Calculated properties

Mn2CoNi9 (P-3m1, no. 164) was studied in r2SCAN (remark: another spin order may be lower), where its total magnetic moment equals 15.76 μB per formula unit.

Cs2Mg2FeTe4 (Ibam, no. 72) was studied in PBE, where its total magnetic moment equals 0.00 μB per formula unit.

Within r²SCAN+U, Pu4PI5 (C2/m, no. 12) is found to have a total magnetic moment of 0.00 μB per formula unit.

Within r²SCAN+rVV10, CuThNSe (R-3m, no. 166) is found to have a total magnetic moment of 0.00 μB per formula unit.

Within HSE06, Li3TaS4 (I-42m, no. 121) is found to have a total magnetic moment of 0.00 μB per formula unit.

LaMnF7 (P21, no. 4) was studied in r2SCAN (remark: another spin order may be lower), where its total magnetic moment equals 3.00 μB per formula unit.

Within r2SCAN, MnNi3 (I4/mmm, no. 139) (remark: the magnetic order is undecided) is found to have a total magnetic moment of 5.62 μB per formula unit.

Within r2SCAN, MgMn4Ge3 (P4/nmm, no. 129) is found to have a total magnetic moment of 0.00 μB per formula unit.

Within r²SCAN+rVV10, ReHg7P16 (Amm2, no. 38) (remark: the magnetic order is undecided) is found to have a total magnetic moment of 0.00 μB per formula unit.

Within r2SCAN, Cs4Na2Ir2O9 (Fmmm) is found to have a total magnetic moment of 0.98 μB per formula unit.

Ag2PdAuBr6 (P1, no. 1) was studied in r²SCAN+rVV10, where its total magnetic moment equals 0.00 μB per formula unit.

SiONH (P-62c) was studied in r²SCAN+rVV10, where its total magnetic moment equals 0.00 μB per formula unit.

Within r²SCAN+rVV10, LiBe2GaSe4 (Pmn21, no. 31) is found to have a total magnetic moment of 0.00 μB per formula unit.

vanadium(II) bromide (P-3m1, no. 164) was studied in LDA+U (remark: not the ground state), where its total magnetic moment equals 3.0 μB per formula unit.

B2 cobalt monosilicide was studied in LDA, where its total magnetic moment equals 0.28 μB per formula unit.

Within PBE, GdYIr3Ga (R3m, no. 160) is found to have a total magnetic moment of 7.04 μB per formula unit.